GGA-PBEsol run on Ge11C (C2) finished: unit cell volume (24 atoms) = 449.9 Å³, volume per atom = 18.74 Å³
r²SCAN+rVV10 run on Ba3Pd2P3 (Cmcm) finished: unit cell volume = 801.6 Å³, number of atoms in the cell = 32
OFR2 run on Ru2Sn3Pb (Fmm2) finished: unit-cell volume = 475.4 Å³, number of formula units Z = 4
r²SCAN run on Ta6W5Fe (Immm) finished: volume of the conventional unit cell (24 atoms) = 394.6 Å³
GGA-PBEsol run on Na2AuCoO4 (Pm) finished: cell volume (8 atoms) = 111.7 Å³, volume per atom = 13.96 Å³
GGA-PBEsol run on Fe3Co4Pd3 (P3m1) finished: unit cell volume (Z = 1) = 121.7 Å³, volume per atom = 12.17 Å³
r²SCAN run on AuAl4Si (P4/mmm) finished: cell volume (Z = 1) = 107.5 Å³
r²SCAN run on LaTaO4 (P-4m2) finished: cell volume V = 75.19 Å³, number of formula units Z = 1, volume per atom = 12.53 Å³